Computed values

Crystal  Symmetry  Method  Result
Cr1 Hg1 O6 Te1  P312  r2SCAN  conventional cell volume (Z = 1) 112.0 Å³; volume per atom 12.44 Å³
ordered AlAs$_{0.75}$P$_{0.25}$  P$\bar{4}$3m  PBE+D3(BJ)  conventional cell volume (8 atoms) 177.7 Å³
In2 Na2 S3 Se1  C2  PET-MAD-S 1.6 (machine-learned potential)  cell volume V 437.2 Å³; number of formula units Z 2
Co4 Fe1 Mn1 Ti2  R3m  r2SCAN  unit cell volume (hexagonal axes) 299.0 Å³; number of atoms in the cell 24; volume per atom 12.46 Å³
Ga4 Ir5 La2  Fmmm  r2SCAN  cell volume V (44 atoms) 825.4 Å³
Si  Ia-3  PBEsol  conventional cell volume (16 atoms) 288.9 Å³; volume per atom 18.05 Å³
VPt3Zn2  P4/mmm  PBEsol  unit-cell volume (6 atoms) 83.68 Å³
Ge1 Si1 V1 Zr1  Pmm2  PET-OMat-S (machine-learned potential)  conventional cell volume (8 atoms) 131.9 Å³
Sb2Se2S  R3m  r²SCAN+rVV10  unit-cell volume (hexagonal axes, 15 atoms) 393.3 Å³; volume per atom 26.22 Å³
Au4 Fe1 Mn1 Zn2  P4/mmm  PBEsol  unit cell volume 121.2 Å³; number of atoms in the cell 8; volume per atom 15.15 Å³
HfGe2NbO8  C222  PBE  volume of the unit cell (Z = 2) 309.0 Å³
Al1 As2 B3 P2  P3m1  r2SCAN  cell volume (8 atoms) 117.1 Å³
Al1 Na1 Si1  P4/nmm  r2SCAN  unit cell volume 123.5 Å³; number of atoms in the cell 6
O6 Pb2 Sb1 Tm1  C2/c  r²SCANh  cell volume V (40 atoms) 561.6 Å³; volume per atom 14.04 Å³
Ba2 La2 O5  P4/mmm  PBEsol  cell volume V (Z = 1) 179.9 Å³; volume per atom 19.99 Å³
As1 Br1 Cl2 Mn3  Pm  MACE-MPA-0 (machine-learned potential)  conventional cell volume 210.4 Å³; number of atoms in the cell 7; volume per atom 30.06 Å³
copper dialuminide  Cmmm  EAM (force field)  cell volume V 161.0 Å³; number of atoms in the cell 12
Ag2 Li1 Si1  Fm$\bar{3}$m  PBEsol  unit cell volume (Z = 4) 235.4 Å³; volume per atom 14.71 Å³
Al5 Ru1  P4/mmm  PET-OMat-S (machine-learned potential)  unit cell volume (Z = 1) 93.45 Å³; volume per atom 15.58 Å³
Al1 Au1 Si2  C2/m  r2SCAN  unit cell volume (160 atoms) 2997 Å³; volume per atom 18.73 Å³
D019 Ti3In  P63/mmc  mBEEF  unit cell volume 141.8 Å³; number of formula units Z 2
Li2MgNpS4  P2/m  r2SCAN  unit cell volume (8 atoms) 154.6 Å³; volume per atom 19.33 Å³
Rh8CuAu  P4/m  r2SCAN  unit-cell volume (Z = 1) 139.0 Å³; volume per atom 13.90 Å³
Ca1 Se2 Sn1  R$\bar{3}$m  r2SCAN  unit cell volume (hexagonal axes, Z = 3) 326.2 Å³; volume per atom 27.18 Å³